Computed values

* AcBiOS2 (space group P4/nmm): vdW-DF3-opt2 conventional cell volume (10 atoms) 237.9 Å³